[r2SCAN+U] Sr3FeRhO6 (R-3c): vibrational entropy at 50 K = 13 J/(mol K), vibrational entropy at 100 K = 59 J/(mol K), vibrational entropy at 200 K = 161 J/(mol K), vibrational entropy at 298 K = 243 J/(mol K), vibrational entropy at 600 K = 416 J/(mol K), vibrational entropy at 1000 K = 551 J/(mol K)
[DFT (r2SCAN)] GaNbO4 (C2/m): vibrational entropy at 50 K = 4.2 J/(mol K), vibrational entropy at 100 K = 22.2 J/(mol K), vibrational entropy at 200 K = 66.6 J/(mol K), vibrational entropy at 298 K = 106.8 J/(mol K), vibrational entropy at 600 K = 194.4 J/(mol K), vibrational entropy at 1000 K = 266.4 J/(mol K)
[DFT (r2SCAN)] Cs2Li2TiO4 (P-1): vibrational entropy at 50 K = 35.1 J/(mol K), vibrational entropy at 100 K = 84.6 J/(mol K), vibrational entropy at 200 K = 168.3 J/(mol K), vibrational entropy at 298 K = 234.0 J/(mol K), vibrational entropy at 600 K = 371.7 J/(mol K), vibrational entropy at 1000 K = 481.5 J/(mol K)
[r2SCAN+rVV10] La3In5S12 (Ia-3d): vibrational entropy at 50 K = 80 J/(mol K), vibrational entropy at 100 K = 230 J/(mol K), vibrational entropy at 200 K = 482 J/(mol K), vibrational entropy at 298 K = 660 J/(mol K), vibrational entropy at 600 K = 992 J/(mol K), vibrational entropy at 1000 K = 1244 J/(mol K)
[r2SCAN+U] UVO5 (Pbcm): vibrational entropy at 50 K = 9.8 J/(mol K), vibrational entropy at 100 K = 35.7 J/(mol K), vibrational entropy at 200 K = 93.8 J/(mol K), vibrational entropy at 298 K = 142.8 J/(mol K), vibrational entropy at 600 K = 247.8 J/(mol K), vibrational entropy at 1000 K = 332.5 J/(mol K)
[DFT (r2SCAN)] Zr2TiO6 (P42/mnm): vibrational entropy at 50 K = 9.9 J/(mol K), vibrational entropy at 100 K = 37.8 J/(mol K), vibrational entropy at 200 K = 107.1 J/(mol K), vibrational entropy at 298 K = 169.2 J/(mol K), vibrational entropy at 600 K = 304.2 J/(mol K), vibrational entropy at 1000 K = 414.0 J/(mol K)
[DFT (r2SCAN)] Sr2Sc2(B2O5)(BO3)2 (P-1): vibrational entropy at 50 K = 21 J/(mol K), vibrational entropy at 100 K = 82 J/(mol K), vibrational entropy at 200 K = 211 J/(mol K), vibrational entropy at 298 K = 321 J/(mol K), vibrational entropy at 600 K = 572 J/(mol K), vibrational entropy at 1000 K = 788 J/(mol K)
[DFT (r2SCAN)] Ca2MgPd2 (Immm): vibrational entropy at 50 K = 22.5 J/(mol K), vibrational entropy at 100 K = 69.0 J/(mol K), vibrational entropy at 200 K = 139.5 J/(mol K), vibrational entropy at 298 K = 186.0 J/(mol K), vibrational entropy at 600 K = 271.0 J/(mol K), vibrational entropy at 1000 K = 334.5 J/(mol K)
[DFT (r2SCAN)] LaY2TaO7 (Cmcm): vibrational entropy at 50 K = 15 J/(mol K), vibrational entropy at 100 K = 59 J/(mol K), vibrational entropy at 200 K = 155 J/(mol K), vibrational entropy at 298 K = 234 J/(mol K), vibrational entropy at 600 K = 404 J/(mol K), vibrational entropy at 1000 K = 538 J/(mol K)
[r2SCAN+rVV10] stannite-type Cu2HgSiTe4: vibrational entropy at 50 K = 63.2 J/(mol K), vibrational entropy at 100 K = 144.8 J/(mol K), vibrational entropy at 200 K = 258.4 J/(mol K), vibrational entropy at 298 K = 332.8 J/(mol K), vibrational entropy at 600 K = 468.8 J/(mol K), vibrational entropy at 1000 K = 569.6 J/(mol K)
[DFT (r2SCAN)] ZnPdF6 (R-3): vibrational entropy at 50 K = 12.8 J/(mol K), vibrational entropy at 100 K = 48.8 J/(mol K), vibrational entropy at 200 K = 123.2 J/(mol K), vibrational entropy at 298 K = 183.2 J/(mol K), vibrational entropy at 600 K = 308.0 J/(mol K), vibrational entropy at 1000 K = 406.4 J/(mol K)
[r2SCAN+rVV10] RbK3Au2As2 (Pm): vibrational entropy at 50 K = 76.8 J/(mol K), vibrational entropy at 100 K = 173.6 J/(mol K), vibrational entropy at 200 K = 296.8 J/(mol K), vibrational entropy at 298 K = 373.6 J/(mol K), vibrational entropy at 600 K = 511.2 J/(mol K), vibrational entropy at 1000 K = 612.8 J/(mol K)
[DFT (r2SCAN)] beta-molybdenum trioxide (MoO3) (P21/c): vibrational entropy at 50 K = 4.8 J/(mol K), vibrational entropy at 100 K = 18.4 J/(mol K), vibrational entropy at 200 K = 48.8 J/(mol K), vibrational entropy at 298 K = 74.8 J/(mol K), vibrational entropy at 600 K = 132.4 J/(mol K), vibrational entropy at 1000 K = 180.0 J/(mol K) [observed: MoO3 (orthorhombic, Pnma): standard entropy 77.7 J/(mol K) (298 K)]
[r2SCAN+rVV10] MgGaAlTeSe3 (P1): vibrational entropy at 50 K = 34.3 J/(mol K), vibrational entropy at 100 K = 90.3 J/(mol K), vibrational entropy at 200 K = 179.2 J/(mol K), vibrational entropy at 298 K = 241.5 J/(mol K), vibrational entropy at 600 K = 358.4 J/(mol K), vibrational entropy at 1000 K = 446.6 J/(mol K)
[DFT (r2SCAN)] weberite-type Na2Te2O7: vibrational entropy at 50 K = 13 J/(mol K), vibrational entropy at 100 K = 55 J/(mol K), vibrational entropy at 200 K = 145 J/(mol K), vibrational entropy at 298 K = 220 J/(mol K), vibrational entropy at 600 K = 384 J/(mol K), vibrational entropy at 1000 K = 517 J/(mol K)
[DFT (r2SCAN)] SrHf(BO3)2 (R-3): vibrational entropy at 50 K = 15 J/(mol K), vibrational entropy at 100 K = 50 J/(mol K), vibrational entropy at 200 K = 120 J/(mol K), vibrational entropy at 298 K = 178 J/(mol K), vibrational entropy at 600 K = 310 J/(mol K), vibrational entropy at 1000 K = 424 J/(mol K)